Simulation summary

* W2Nb (space group P-3m1): DFT (r2SCAN) volume of the unit cell 98.76 Å³, number of formula units Z 2
* manganese aluminium boride MAB phase (space group Cmmm): PET-OMat-S (machine-learned potential) unit cell volume (Z = 2) 90.43 Å³
* In4Mg4Ca3 (space group Immm): DFT (r2SCAN) volume of the conventional unit cell (22 atoms) 592.9 Å³
* Zn2SeTe (space group Pm): PET-OMat-S+D3(BJ) (machine-learned potential) conventional cell volume (12 atoms) 303.9 Å³